{"compound": "NbPtPd4", "space_group": "Cmmm", "method": "GGA-PBEsol", "cell volume [Å³]": 179.5, "number of atoms in the cell": 12}
{"compound": "Li2SiF6", "space_group": "P312", "method": "PBE0", "volume of the conventional unit cell (9 atoms) [Å³]": 89.91}
{"compound": "V2CSi", "space_group": "R-3m", "method": "GGA-PBEsol", "unit-cell volume (hexagonal axes) [Å³]": 135.8, "number of atoms in the cell": 12}
{"compound": "MoS3Cl", "space_group": "C2", "method": "r2SCAN+D4", "volume of the unit cell (Z = 4) [Å³]": 411.8}